Q: What does DFT (r2SCAN) give for Ag1 In1 Sc1 in P63/mmc, No. 194?
A: The hull distance is 24 meV atom⁻¹, the cohesive energy of the solid is 3.48 eV per atom, the density of states at the Fermi energy is 0.60 per eV per atom, the γ_bare is 4.23 mJ/(mol K²) and the density ρ is 7.16 g/cm³.

Q: What does DFT (r2SCAN) give for Zr2Ag3Au2 in Cmmm?
A: The hull distance is 96 meV atom⁻¹, the cohesive energy of the solid is 4.08 eV per atom, the density of states at the Fermi energy is 0.62 per eV per atom, the γ_bare is 10.22 mJ/(mol K²), the density ρ is 11.46 g/cm³ and the SOC-corrected formation energy is -0.267 eV per atom.

Q: What does DFT (r2SCAN) give for Mo2 Nb3 Ta2 in C2/m, No. 12?
A: The hull distance is 27 meV atom⁻¹, the cohesive energy of the solid is 6.73 eV per atom, the density of states at the Fermi energy is 0.91 per eV per atom, the γ_bare is 15.05 mJ/(mol K²), the density ρ is 11.44 g/cm³ and the SOC-corrected formation energy is -0.091 eV per atom.

Task: estimate the DFT (r2SCAN) result for Ti4Pt2O in Fd-3m.
Answer: hull distance 0.0 meV atom⁻¹, cohesive energy of the solid 6.18 eV per atom, density of states at the Fermi energy 0.76 per eV per atom, γ_bare 12.60 mJ/(mol K²), density ρ 9.94 g/cm³ and SOC-corrected formation energy -1.475 eV per atom

Q: What does DFT (r2SCAN) give for Al1 Fe2 Si1 in P4/mmm, No. 123?
A: The hull distance is 28 meV atom⁻¹, the cohesive energy of the solid is 4.65 eV per atom, the density of states at the Fermi energy is 0.65 per eV per atom, the γ_bare is 6.16 mJ/(mol K²) and the density ρ is 6.43 g/cm³.

Task: estimate the DFT (r2SCAN) result for ordered Zr1.5Ti0.5Sb in Immm, No. 71.
Answer: hull distance 0.0 meV atom⁻¹, cohesive energy of the solid 5.22 eV per atom, density of states at the Fermi energy 0.35 per eV per atom, γ_bare 2.49 mJ/(mol K²), density ρ 7.20 g/cm³ and SOC-corrected formation energy -0.749 eV per atom

Q: What does r2SCAN+rVV10 give for S6 Ti1 V2 in C2/m, No. 12?
A: The hull distance is 38 meV atom⁻¹, the cohesive energy of the solid is 4.87 eV per atom, the density of states at the Fermi energy is 0.24 per eV per atom, the γ_bare is 5.13 mJ/(mol K²) and the density ρ is 3.38 g/cm³.

Task: estimate the DFT (r2SCAN) result for Au2 Cu8 Ge1 in C2/m, No. 12.
Answer: hull distance 75 meV atom⁻¹, cohesive energy of the solid 3.76 eV per atom, density of states at the Fermi energy 0.31 per eV per atom, γ_bare 8.0 mJ/(mol K²), density ρ 10.8 g/cm³ and SOC-corrected formation energy 0.038 eV per atom

Q: What does DFT (r2SCAN) give for Ni3Sn2Se2 in R-3m?
A: The hull distance is 67 meV atom⁻¹, the cohesive energy of the solid is 3.91 eV per atom, the density of states at the Fermi energy is 0.52 per eV per atom, the γ_bare is 8.68 mJ/(mol K²), the density ρ is 7.80 g/cm³ and the SOC-corrected formation energy is -0.258 eV per atom.

Q: What does DFT (r2SCAN) give for Sc4Ga2CN in P-3m1?
A: The hull distance is 97 meV atom⁻¹, the cohesive energy of the solid is 5.26 eV per atom, the density of states at the Fermi energy is 0.41 per eV per atom, the γ_bare is 7.76 mJ/(mol K²) and the density ρ is 4.36 g/cm³.

Q: What does DFT (r2SCAN) give for Bi1 Nb1 Pd6 in P4/mmm, No. 123?
A: The hull distance is 36 meV atom⁻¹, the cohesive energy of the solid is 4.47 eV per atom, the density of states at the Fermi energy is 0.64 per eV per atom, the γ_bare is 12.08 mJ/(mol K²), the density ρ is 11.94 g/cm³ and the SOC-corrected formation energy is -0.292 eV per atom.

Q: What does r2SCAN+rVV10 give for Y5Te7 in C2/m?
A: The hull distance is 34 meV atom⁻¹, the cohesive energy of the solid is 4.92 eV per atom, the density of states at the Fermi energy is 0.23 per eV per atom, the γ_bare is 6.4 mJ/(mol K²), the density ρ is 5.81 g/cm³ and the SOC-corrected formation energy is -1.640 eV per atom.